Task: estimate the r²SCAN result for Zr3Co3Si (space group C2/m, monoclinic).
Answer: Zr-4d N(E_F) per eV per Zr atom 0.65, Co-3d N(E_F) per eV per Co atom 0.48 and Si-3p N(E_F) per eV per Si atom 0.21

Q: What does r²SCAN give for Zr2AgAl3 (space group R-3m, rhombohedral)?
A: The Zr-4d N(E_F) per eV per Zr atom is 1.03, the Ag-4d N(E_F) per eV per Ag atom is 0.073 and the Al-3p N(E_F) per eV per Al atom is 0.18.